First-principles data

| formula | symmetry | method | remark | result |
|---|---|---|---|---|
| orthorhombic BaAg$_{5}$Al$_{2}$ | Immm, no. 71 | r2SCAN meta-GGA | - | volume of the unit cell 346.6 Å³; number of formula units Z 2; volume per atom 21.66 Å³ |
| caesium silver antimony bromide double perovskite | - | r²SCAN+rVV10 | - | cell volume V (40 atoms) 1380 Å³ |
| trigonal Mg$_{6}$IrPd$_{2}$ | P$\bar{3}$m1, no. 164 | DFT (PBEsol) | - | conventional cell volume 152.9 Å³; number of atoms in the cell 9; volume per atom 16.99 Å³ |
| trigonal Rh$_{2}$Ga$_{2}$Sn | P$\bar{3}$m1, no. 164 | PET-OMat-S (machine-learned potential) | - | unit cell volume 88.02 Å³; number of formula units Z 1 |
| orthorhombic BaY$_{2}$S$_{2}$Se$_{2}$ | Cccm, no. 66 | MACE-MPA-0 (machine-learned potential) | - | unit cell volume 901.0 Å³; number of formula units Z 4 |
| monoclinic tungstic oxide | P2$_{1}$/c, no. 14 | r²SCAN+rVV10 | - | unit-cell volume 418.7 Å³; number of atoms in the cell 32; volume per atom 13.09 Å³ |
| Tl2MnVCl6 | Fm-3m | r2SCAN meta-GGA | - | conventional cell volume (Z = 4) 989.2 Å³ |
| trigonal Th$_{2}$N$_{3}$H | P3m1, no. 156 | r²SCAN+rVV10 | - | unit cell volume 84.78 Å³; number of atoms in the cell 6; volume per atom 14.13 Å³ |
| tetragonal Pd$_{2}$AuCd | P4/mmm, no. 123 | r2SCAN meta-GGA | - | conventional cell volume 66.12 Å³; number of atoms in the cell 4; volume per atom 16.53 Å³ |
| monoclinic Mg$_{2}$PbGeP$_{2}$As$_{2}$ | C2, no. 5 | PET-MAD-S 1.6+D3(BJ) (machine-learned potential) | - | cell volume V 403.0 Å³; number of formula units Z 2 |
| Ti8C5 | R-3m | r2SCAN meta-GGA | - | volume of the unit cell (hexagonal axes) 482.0 Å³; number of formula units Z 3 |
| rock-salt lanthanum monoselenide | - | DFT (PBEsol) | - | unit-cell volume (Z = 4) 218.4 Å³ |
| tetragonal Ir$_{2}$InAl | P4/mmm, no. 123 | HSE06 hybrid DFT | - | unit cell volume 59.96 Å³; number of formula units Z 1 |
| hexagonal Au$_{2}$In | P6$_{3}$/mmc, no. 194 | r2SCAN meta-GGA | - | unit cell volume 114.8 Å³; number of formula units Z 2; volume per atom 19.13 Å³ |
| cubic TaNb$_{2}$ | Fd$\bar{3}$m, no. 227 | HSE06 hybrid DFT | - | unit cell volume 440.6 Å³; number of atoms in the cell 24 |
| cubic CrPb | P2$_{1}$3, no. 198 | MACE-MPA-0 (machine-learned potential) | not the ground state | cell volume V (Z = 4) 176.0 Å³; volume per atom 22.00 Å³ |